Task: estimate the r²SCAN+rVV10 result for CsLaGeI6 (P312, No. 149).
Answer: E_above_hull 74 meV atom⁻¹, cohesive energy 3.21 eV per atom, crystallographic density Dx 4.16 g/cm³ and energy of formation including the spin-orbit interaction -1.218 eV per atom

Q: What does r²SCAN+U+rVV10 give for HgMn5Br12 (C2/m, No. 12)?
A: The E_above_hull is 7 meV atom⁻¹, the crystallographic density Dx is 4.83 g/cm³ and the energy of formation including the spin-orbit interaction is -1.128 eV per atom.